DFT results

Ba2PtZn2 [C2/m] by r²SCAN → bulk modulus K 31 GPa
triclinic B$_{13}$As$_{3}$ [P1] by r2SCAN+rVV10 → bulk modulus K 173 GPa
Ta3VW4 [P4/mmm] by r²SCAN → bulk modulus K 256 GPa
orthorhombic BaAu$_{2}$InS$_{4}$ [I222] by r2SCAN+rVV10 → bulk modulus K 45 GPa
hexagonal rhenium tetraboride (ReB$_{4}$) [P6$_{3}$/mmc] by rev-vdW-DF2 → bulk modulus K 313 GPa
tetragonal Pd$_{5}$GeAs [P4/mmm] by r²SCAN → bulk modulus K 166 GPa
monoclinic CsBe$_{2}$I$_{5}$ [C2] by GAM → bulk modulus K 10 GPa
Ag2Al2TeS3 [C2] by r²SCAN → bulk modulus K 60 GPa
orthorhombic Ta$_{3}$CaN [Cmcm] by GGA-PBEsol → bulk modulus K 127 GPa
orthorhombic MoAl$_{2}$ [Cmmm] by HSE → bulk modulus K 154 GPa
rhombohedral Na$_{2}$CuAl$_{2}$ [R-3m] by r²SCAN → bulk modulus K 20 GPa
orthorhombic MnFe$_{2}$Ga$_{3}$ [Cmmm] by r²SCAN → bulk modulus K 127 GPa
orthorhombic Ca$_{3}$Mg$_{4}$Sn$_{4}$ [Immm] by r²SCAN → bulk modulus K 45 GPa
monoclinic C$_{2}$H$_{10}$Ce$_{2}$F$_{10}$N$_{2}$ [C2/c] by r2SCAN+rVV10 → bulk modulus K 57 GPa
SnSi4 [C2/m] by PET-OMAD-S (machine-learned potential) → bulk modulus K 74 GPa
cubic Ba$_{2}$MgTaO$_{6}$ [Fm-3m] by r²SCAN → bulk modulus K 127 GPa